Computed values

crystal & space group & system & functional & remark & result \\
\hline
BaAu2Se2 & I41/amd & n-type conduction & HSE06 with spin–orbit coupling & - & Seebeck coefficient at 900 K (doping 1e+18 per cm³) -593 μV/K; Seebeck coefficient at 900 K (doping 1e+19 per cm³) -395 μV/K; Seebeck coefficient at 900 K (doping 1e+20 per cm³) -206 μV/K; Seebeck coefficient at 900 K (doping 1e+21 per cm³) -71 μV/K \\
CaZnOSe & P63mc & n-type conduction & r2SCAN with spin–orbit coupling & - & Seebeck coefficient at 900 K (doping 1e+18 per cm³) -454 μV/K; Seebeck coefficient at 900 K (doping 1e+19 per cm³) -261 μV/K; Seebeck coefficient at 900 K (doping 1e+20 per cm³) -103 μV/K \\
SrTa2N4 & Cmcm & n-type conduction & r2SCAN with spin–orbit coupling & The undoped crystal's own electrons and holes change the coefficient by 10 μV/K or more up to 10¹⁸ per cm³ at 600 K and up to 10¹⁹ at 900 K, and the second set's often at heavier doping and lower temperature too. Those values hang on the gap, and on giving electrons and holes the same relaxation time. r2SCAN usually makes a gap too narrow. HSE06 gives these bands a gap of 1.15 eV & Seebeck coefficient at 900 K (doping 1e+18 per cm³) -231 μV/K; Seebeck coefficient at 900 K (doping 1e+19 per cm³) -321 μV/K; Seebeck coefficient at 900 K (doping 1e+20 per cm³) -179 μV/K \\
Ca4Ta2O9 & P-3c1 & hole-type charge carriers & HSE06 with spin–orbit coupling & The holes are so heavy that they may hop rather than move in bands, which the calculation assumes & Seebeck coefficient at 900 K (doping 1e+18 per cm³) 869 μV/K; Seebeck coefficient at 900 K (doping 1e+19 per cm³) 671 μV/K; Seebeck coefficient at 900 K (doping 1e+20 per cm³) 473 μV/K; Seebeck coefficient at 900 K (doping 1e+21 per cm³) 273 μV/K \\
AuPS4 & P-1 & n-type conduction & r2SCAN with spin–orbit coupling & The undoped crystal's own electrons and holes change the coefficient by 10 μV/K or more up to 10¹⁸ per cm³ at 900 K, and the second set's often at heavier doping and lower temperature too. Those values hang on the gap, and on giving electrons and holes the same relaxation time. r2SCAN usually makes a gap too narrow. HSE06 gives these bands a gap of 1.90 eV & Seebeck coefficient at 900 K (doping 1e+18 per cm³) -673 μV/K; Seebeck coefficient at 900 K (doping 1e+19 per cm³) -511 μV/K; Seebeck coefficient at 900 K (doping 1e+20 per cm³) -316 μV/K; Seebeck coefficient at 900 K (doping 1e+21 per cm³) -139 μV/K \\
alpha-sodium monouranate & - & hole-type charge carriers & HSE06 with spin–orbit coupling & - & Seebeck coefficient at 900 K (doping 1e+18 per cm³) 784 μV/K; Seebeck coefficient at 900 K (doping 1e+19 per cm³) 586 μV/K; Seebeck coefficient at 900 K (doping 1e+20 per cm³) 388 μV/K; Seebeck coefficient at 900 K (doping 1e+21 per cm³) 196 μV/K \\
molybdic oxide (MoO3) & Pc & n-type conduction & r2SCAN with spin–orbit coupling & - & Seebeck coefficient at 900 K (doping 1e+18 per cm³) -810 μV/K; Seebeck coefficient at 900 K (doping 1e+19 per cm³) -612 μV/K; Seebeck coefficient at 900 K (doping 1e+20 per cm³) -414 μV/K; Seebeck coefficient at 900 K (doping 1e+21 per cm³) -219 μV/K \\
MgZnSe2 & P-4m2 & n-type conduction & r2SCAN with spin–orbit coupling & - & Seebeck coefficient at 900 K (doping 1e+18 per cm³) -417 μV/K; Seebeck coefficient at 900 K (doping 1e+19 per cm³) -226 μV/K; Seebeck coefficient at 900 K (doping 1e+20 per cm³) -82 μV/K \\